Calculated properties

Calculations on Zn3AuSr (I4mm, No. 107) with GGA-PBEsol yield a resistivity times mean free path, ρλ (in the basal plane) of 9.299 10⁻¹⁶ Ω m², a resistivity times mean free path, ρλ (along c) of 16.68 10⁻¹⁶ Ω m², a Poisson's ratio (Hill average) of 0.362, a longitudinal speed of sound in a polycrystal of 3.408 km/s, a transverse speed of sound in a polycrystal of 1.583 km/s and an elastic Debye temperature of 195.2 K.
With r2SCAN+rVV10, we obtain for Mg2Sc2Se5 (C2/m) a density of 4.42 g/cm³, an energy above competing phases of 9 meV/atom and a cohesive energy of 4.58 eV/atom.
Calculations on Cu5Zr (P6/mmm, No. 191) with r²SCAN yield a permittivity at 633 nm (ε1) of -7.5 and a permittivity at 633 nm (ε2) of 20.
Calculations on Ba2AuSb (Fm-3m) (+3% biaxial strain in the (001) plane) with M08-HX yield a calculated smallest direct gap of 3.140 eV.